Simulation summary

According to HSE06, Zn2P2Se6 in R-3 has a magnetization M of 0.00 μB per atom. At the r2SCAN level, ScZr2Al in P4/mmm shows a reflectance (λ = 450 nm) of 56 %, a reflectance (λ = 550 nm) of 59 %, a reflectance (λ = 633 nm) of 64 % and a reflectance (λ = 650 nm) of 64 %. According to PET-MAD-S 1.6 (machine-learned potential), orthorhombic Al5AsSb4 in Imm2 has a wavenumber of the lowest-lying optical phonon at the Brillouin zone centre (negative if imaginary) of 53.87 cm-1, a Tr(κL)/3 at 300 K of 29.05 W m-1 K-1 and an average lattice thermal conductivity of the isotopically pure crystal at 300 K of 29.63 W m-1 K-1. At the r²SCAN+rVV10 level, monoclinic ZnBa2SbN in P21/m shows a vibrational Helmholtz free energy at 50 K of 27 meV atom⁻¹, a vibrational Helmholtz free energy at 100 K of 21 meV atom⁻¹, a vibrational Helmholtz free energy at 200 K of -3 meV atom⁻¹, a vibrational Helmholtz free energy at 298 K of -39 meV atom⁻¹, a vibrational Helmholtz free energy at 600 K of -192 meV atom⁻¹ and a vibrational Helmholtz free energy at 1000 K of -453 meV atom⁻¹. According to r2SCAN, tetragonal Ta2ZnO6 in P42/mnm has a K of 205 GPa. According to r²SCAN with HSE06 band edges, a N-on-P substitution (N_P) in orthorhombic HgP2 in Pna21 (4a site at x = 0.01, y = 0.73, z = 0.15, growth conditions giving the lowest defect formation energy) (remark: further charges may be stable) has a formation energy (EF = Eg/2) of 1.87 eV. At the r²SCAN with HSE06 band edges level, a vacancy on the P sublattice (V_P) in monoclinic Ca3Ge2P4 in P21/c (site 4e, (x, y, z) = (0.0, 0.56, 0.75), μ limit with the lowest defect E_form) (remark: further charges may be stable) shows a formation energy at the VBM for charge state +1 of 0.28 eV and a formation energy at the VBM for charge state 0 of 1.62 eV. According to r2SCAN, orthorhombic Cs3BF6 in Cmc21 has an average Bader charge of Cs of 0.91 e, an average Bader charge of B of 2.52 e and an average Bader charge of F of -0.87 e. At the PBEsol level, cubic VTi in Pm-3m shows an incompressibility of 118 GPa. According to r2SCAN, tetragonal Al2Ir2Co2FeTi in P-4m2 has a G-modulus of 105 GPa, a Young modulus of 270 GPa, a Poisson's ratio σ of 0.29, a ρ_calc of 10.5 g/cc, a K of 211 GPa and an elastic anisotropy (universal index) of 0.61. At the r²SCAN+rVV10 level, tetragonal BiLa4Te7 in P-4m2 shows an interband part of Im ε(ω) at a photon energy of 3 eV of 9.9 and an interband part of Im ε(ω) at a photon energy of 5 eV of 11. At the HSE06 level, Sr2MgCrO6 in I4/m (remark: doubtful) shows a calculated band gap of 1.38 eV.